Computed values

Compound; Space group; System; Method; Result; measured
trigonal MnRhTeO6; P-31c; -; r2SCAN+U; "principal component of the electric field gradient at the tellurium site 5.15 ×10²¹ V/m²; tellurium electric field gradient (EFG) asymmetry parameter 0.01; principal component of the electric field gradient at the oxygen site -12.1 ×10²¹ V/m²; oxygen electric field gradient (EFG) asymmetry parameter 0.43; size of the O NMR quadrupolar coupling C_Q 7.46 MHz; highest NQR transition frequency for O 2.17 MHz"; -
MoCrCoIr; Pmmm; -; r2SCAN with spin–orbit coupling; "MAE density 11.3 MJ/m³; magnetocrystalline anisotropy energy 1.9 meV per magnetic atom; total spin magnetisation (μ₀M_spin) 0.13 T"; -
monoclinic C9H4BrNS3; C2/c; -; r2SCAN+rVV10; "carbon 2p occupation number per atom 2.7; normalized first moment of the occupied C 2p projected density of states about the VBM -5.29 eV; hydrogen 1s occupation number per atom 0.7; normalized first moment of the occupied H 1s projected density of states about the VBM -6.75 eV; nitrogen 2p occupation number per atom 3.5; normalized first moment of the occupied N 2p projected density of states about the VBM -4.29 eV"; -
tetragonal ordered LiMg0.5Hg1.5; P4/mmm; -; r²SCAN; "hyperbolic bandwidth 0.00 eV; mean imaginary part of the interband dielectric function from 800 to 2500 nm 30"; -
rhombohedral In(OH)3; R-3; -; BEEF-vdW; ΔH_f -1.20 eV per atom; In(OH)3 (Im-3): formation enthalpy -895 kJ/mol, or -1.33 eV/atom (298 K)
trigonal BaCuAlSi2S7; P3_1; -; DD-r2SCANH with spin-orbit coupling; difference between the lowest direct and fundamental band gaps (E_dir − E_g) in DD-r2SCANH 0.00 eV; -
orthorhombic Ba3AlSb3 (barium aluminum antimonide); Cmce; -; r²SCAN; ΔH_f -1.14 eV per atom; -
orthorhombic intermetallic Ca2PtCuAl4; Amm2; on the lattice of Ba2PtCuAl4; SevenNet-l3i5 (machine-learned potential); "modulus of rigidity (Hill average) 11.41 GPa; aggregate Young's modulus Y (VRH) 28.04 GPa; ν_H 0.228; speed of sound (longitudinal, polycrystalline) 2.918 km/s; transverse elastic wave velocity in the polycrystal 1.732 km/s; θ_D^el 197.0 K"; -